First-principles data

Task: estimate the r2SCAN result for V4MoRu in P4/mmm.
Answer: single-crystal elastic constant C11 417 GPa, single-crystal elastic constant C12 150 GPa, single-crystal elastic constant C13 149 GPa, single-crystal elastic constant C33 405 GPa, single-crystal elastic constant C44 67.2 GPa and single-crystal elastic constant C66 77.1 GPa

Q: What does r2SCAN give for Co7Ni in Fm-3m?
A: The single-crystal elastic constant C11 is 267 GPa, the single-crystal elastic constant C12 is 183 GPa and the single-crystal elastic constant C44 is 153 GPa.

Q: What does r2SCAN give for Cu2CdSiTeS3 in Cm?
A: The single-crystal elastic constant C11 is 124 GPa, the single-crystal elastic constant C12 is 40.2 GPa, the single-crystal elastic constant C13 is 56.7 GPa, the single-crystal elastic constant C22 is 115 GPa, the single-crystal elastic constant C23 is 62.5 GPa and the single-crystal elastic constant C33 is 88.9 GPa.

Q: What does r2SCAN+rVV10 give for BaAuSbTe3 in P21/m?
A: The single-crystal elastic constant C46 is 0.1 GPa.

Q: What does r2SCAN+rVV10 give for CaCuScTe3 in P21/m?
A: The single-crystal elastic constant C11 is 56.0 GPa, the single-crystal elastic constant C12 is 24.9 GPa, the single-crystal elastic constant C13 is 42.7 GPa, the single-crystal elastic constant C22 is 104 GPa, the single-crystal elastic constant C23 is 30.0 GPa and the single-crystal elastic constant C33 is 57.1 GPa.

Q: What does r2SCAN give for CaMgIrSn in Cmc21?
A: The single-crystal elastic constant C11 is 125 GPa, the single-crystal elastic constant C12 is 40.4 GPa, the single-crystal elastic constant C13 is 67.4 GPa, the single-crystal elastic constant C22 is 96.2 GPa, the single-crystal elastic constant C23 is 43.4 GPa and the single-crystal elastic constant C33 is 107 GPa.

Q: What does r2SCAN give for YFe2C2 in Fddd?
A: The single-crystal elastic constant C11 is 319 GPa, the single-crystal elastic constant C12 is 158 GPa, the single-crystal elastic constant C13 is 213 GPa, the single-crystal elastic constant C22 is 427 GPa, the single-crystal elastic constant C23 is 146 GPa and the single-crystal elastic constant C33 is 349 GPa.

Q: What does r2SCAN give for IrO2F in Cc?
A: The single-crystal elastic constant C11 is 193 GPa, the single-crystal elastic constant C12 is -6.4 GPa, the single-crystal elastic constant C13 is 70.5 GPa, the single-crystal elastic constant C22 is 131 GPa, the single-crystal elastic constant C23 is 70.7 GPa and the single-crystal elastic constant C33 is 181 GPa.

Q: What does r2SCAN+rVV10 give for C16H16N2O4 in P-1?
A: The single-crystal elastic constant C44 is 6.7 GPa, the single-crystal elastic constant C55 is 7.9 GPa, the single-crystal elastic constant C66 is 10.9 GPa, the single-crystal elastic constant C14 is -2.3 GPa, the single-crystal elastic constant C15 is 0.3 GPa and the single-crystal elastic constant C16 is -4.8 GPa.

Q: What does r2SCAN give for Y4ScIn5 in P4/mmm?
A: The single-crystal elastic constant C11 is 74.7 GPa, the single-crystal elastic constant C12 is 56.5 GPa, the single-crystal elastic constant C13 is 58.7 GPa, the single-crystal elastic constant C33 is 72.0 GPa, the single-crystal elastic constant C44 is 49.8 GPa and the single-crystal elastic constant C66 is 51.4 GPa.

Q: What does r2SCAN give for Re2P in Pnma?
A: The single-crystal elastic constant C11 is 676 GPa, the single-crystal elastic constant C12 is 212 GPa, the single-crystal elastic constant C13 is 204 GPa, the single-crystal elastic constant C22 is 525 GPa, the single-crystal elastic constant C23 is 159 GPa and the single-crystal elastic constant C33 is 528 GPa.

Task: estimate the r2SCAN result for BaAgW2O8 in P-1.
Answer: single-crystal elastic constant C44 33.6 GPa, single-crystal elastic constant C55 36.5 GPa, single-crystal elastic constant C66 45.2 GPa, single-crystal elastic constant C14 13.7 GPa, single-crystal elastic constant C15 -16.9 GPa and single-crystal elastic constant C16 -9.7 GPa